{"formula": "Pt2Te", "sg": "P63/mmc", "xc": "PBEsol+SOC", "phonon energy below which half of the resistivity at 77 K lies [meV]": 9.5}
{"formula": "YRu2Al2B", "sg": "P4/mmm", "xc": "DFT-r2SCAN", "phonon energy below which half of the resistivity at 77 K lies [meV]": 14}
{"formula": "Y5MgAg4", "sg": "P4/mmm", "xc": "DFT-r2SCAN", "phonon energy below which half of the resistivity at 77 K lies [meV]": 7.3}
{"formula": "SrAu4Cd2", "sg": "I4/mmm", "xc": "DFT-r2SCAN", "phonon energy below which half of the resistivity at 77 K lies [meV]": 6.6}